Simulation summary

Crystal & Symmetry & Functional & Formation enthalpy [eV per atom] \\
\hline
Li$_{6}$OI$_{4}$ & Im$\bar{3}$m, cubic & r²SCAN+rVV10 & -1.45 \\
KSr$_{3}$SiCl$_{3}$ & Pm$\bar{3}$m, cubic & r²SCAN+rVV10 & -1.85 \\